We ran rev-vdW-DF2 on GeY2Sb2Te7 (P3m1, No. 156) and found that its unit cell volume (12 atoms) is 384.1 Å³.
When MgYCuZn (F-43m, No. 216) is calculated with HISS, the conventional cell volume (Z = 4) is 308.6 Å³ and the volume per atom is 19.28 Å³.
We ran DFT (PBEsol) on ZrAgIn (F-43m, No. 216) and found that its unit cell volume (12 atoms) is 263.9 Å³.
When La2IrPd (P4/mmm, No. 123) is calculated with DFT (PBEsol), the volume of the unit cell (4 atoms) is 91.69 Å³.
We ran r2SCAN meta-GGA on Li2Mg3Al2Te2Se5 (P-3m1, No. 164) and found that its conventional cell volume is 329.8 Å³ and its number of atoms in the cell is 14.
We ran SevenNet-0 (machine-learned potential) on TaW2Sn (Ama2, No. 40) and found that its unit cell volume (Z = 4) is 279.3 Å³.
We ran non-SCC DFTB (tight binding) on high tridymite (SiO2) and found that its conventional cell volume (12 atoms) is 194.6 Å³.
We ran DFT (PBEsol) on KAu (Fm-3m, No. 225) and found that its conventional cell volume is 284.5 Å³ and its number of formula units Z is 4.
When MgAu2SnS4 (P-42m, No. 111) is calculated with SCAN, the conventional cell volume is 184.1 Å³ and the number of atoms in the cell is 8.
We ran r2SCANh on ZnUHf22O24N16 (Pm) and found that its conventional cell volume is 892.2 Å³, its number of formula units Z is 1 and its volume per atom is 13.94 Å³.
We ran r2SCAN meta-GGA on GaAl3N4 (Pm) and found that its cell volume V is 85.20 Å³ and its number of formula units Z is 1.
When Ba2ScAgO4 (P4/mmm) is calculated with r2SCAN meta-GGA, the conventional cell volume is 142.9 Å³ and the number of atoms in the cell is 8.
When Ca5PtGe2 (I4/mcm, No. 140) is calculated with r2SCAN meta-GGA, the unit cell volume is 849.3 Å³, the number of atoms in the cell is 32 and the volume per atom is 26.54 Å³.
When Sr2TiBiO6 (R-3, No. 148) is calculated with r2SCAN meta-GGA, the unit cell volume (hexagonal axes, 30 atoms) is 413.4 Å³.
When Pd7Si (Fm-3m, No. 225) is calculated with r2SCAN meta-GGA, the cell volume V (32 atoms) is 467.3 Å³ and the volume per atom is 14.60 Å³.
We ran r2SCAN meta-GGA on NaIn4F12 (I4/mmm, No. 139) and found that its unit cell volume is 545.7 Å³, its number of formula units Z is 2 and its volume per atom is 16.05 Å³.
We ran vdW-DF2 on LaTaO4 (I41/a, No. 88) and found that its conventional cell volume (24 atoms) is 368.1 Å³.
When AgAlO2 (R3m, No. 160) is calculated with r2SCAN meta-GGA, the unit cell volume (hexagonal axes) is 128.6 Å³ and the number of formula units Z is 3.
We ran HSE06+D3 on In4GeSe4 (Pa-3, No. 205) and found that its unit cell volume (Z = 8) is 1905 Å³.
We ran DFT (PBE) on Sn6PAs3 (R-3m, No. 166) and found that its cell volume V (hexagonal axes) is 927.3 Å³ and its number of formula units Z is 3.
We ran DFT (PBEsol) on Mg2HgSnSe4 (Pmm2, No. 25) and found that its unit cell volume (8 atoms) is 181.0 Å³.
When Ir2Al8Ge (C2/m) is calculated with SevenNet-l3i5 (machine-learned potential), the unit cell volume is 350.5 Å³ and the number of formula units Z is 2.
When BaMg2F6 (C2/m, No. 12) is calculated with r2SCAN meta-GGA, the volume of the conventional unit cell is 274.5 Å³ and the number of formula units Z is 2.
We ran r2SCAN+U on Li4FeAlO6 (C2) and found that its unit cell volume (24 atoms) is 194.2 Å³ and its volume per atom is 8.090 Å³.